DFT results

crystal; symmetry; theory; remark; net magnetic moment [μB/formula unit]
DyWB4; Pbam, #55; r2SCAN; 4f moments left out; 0.00
KPd4Se2F4; P-42m; r2SCAN; -; 0.00
PaS3; P2_1/m, #11; r2SCAN+rVV10; -; 0.00
CuWF8; C2/c, #15; r2SCAN+rVV10; -; 0.00
Gd2O2Se; P-3m1; HSE06; other calculations of this phase find no net moment; 14.0
KPdGe2; R-3m, #166; r2SCAN+rVV10; -; 0.00
Gd5Si3; P63/mcm; AM05; -; 37.0
Ag2Cu2O3; I41/amd; r2SCAN; -; 0.00
tristrontium diarsenate; R-3m, #166; r2SCAN+rVV10; -; 0.00
CrPd9Au2; I4/mmm; LDA; "doubtful; another spin order may be lower"; 3.12
Cs2KNiF6; I4/mmm, #139; r2SCAN+U; the magnetic order is undecided; 1.0
Fe2Ni; Cmcm, #63; r2SCAN; -; 6.6
LiPd2P; Fm-3m, #225; r2SCAN; -; 0.00
NbV3S12; P1, #1; HSE06+D3(BJ); doubtful; 0.02
Fe7Ni; Cmmm, #65; r2SCAN; another spin order may be lower; 18.72
Ca2AsI; R-3m, #166; r2SCAN+rVV10; -; 0.00
Hf3InN; Cmcm, #63; r2SCAN+rVV10; -; 0.00
SrLu7W8O32; P1, #1; r2SCAN+U; the magnetic order is undecided; 1.00
Cu3SF; P-1, #2; r2SCAN+rVV10; -; 0.00
AlNbSe2I5; C2/m, #12; rev-vdW-DF2; -; 0.00
austenitic Ni2MnGa; -; PBE0; -; 6.0
CaHf2SiO7; Cmcm, #63; HSEsol; -; 0.00
TaNb2Se5; P6_3/mmc, #194; r2SCAN+rVV10; -; 0.00
AgCrF5; C2/m, #12; r2SCAN+U; -; 0.00